MACE-MPA-0 (machine-learned potential) run on AgCuIn2Se4 (I-4) finished: cell volume V (Z = 2) = 435.2 Å³
LDA run on beta-PbO (Pbcm, orthorhombic) finished: unit cell volume (Z = 4) = 145.5 Å³, volume per atom = 18.19 Å³
HSE06 run on GaAgSe₂ (P3m1, trigonal) finished: volume of the unit cell = 87.87 Å³, number of atoms in the cell = 4, volume per atom = 21.97 Å³
GGA-PBEsol run on Ga₂O₃ (P-4m2, tetragonal) finished: unit-cell volume = 56.48 Å³, number of formula units Z = 1